formula, symmetry, case, functional, remark, heat of formation [eV per atom]
RhBiSb, P21/c, -, vdW-DF-cx, -, -0.32
Sc2NiOs3, R-3m, -, r²SCAN, -, -0.44
CFN, P4/nmm, -, PET-MAD-S 1.6+D3(BJ) (machine-learned potential), -, -0.15
Ag4SiGeS2Te4, Cm, 2 + 2 superlattice, GGA-PBEsol, -, -0.09
RuIr, P4/mmm, -, rSCAN, doubtful: it includes the strain energy of another functional's geometry, -0.03
Li2TlAsS4, I-42m, -, GGA-PBEsol, -, -0.65
Mg4Cu4InSn3, P-43m, -, r²SCAN, -, -0.17
HfTeSe, P3m1, -, r2SCAN+rVV10, -, -1.25
Ga5NSb4, Imm2, -, PET-OMat-S (machine-learned potential), -, -0.03
ZrNiSn half-Heusler, -, -, HSE, -, -0.80
Ag2In4BiSbSe4, C222, -, DFT-LDA, -, -0.16
BiIn4Se3, I4/mmm, -, r2SCAN+rVV10, -, -0.43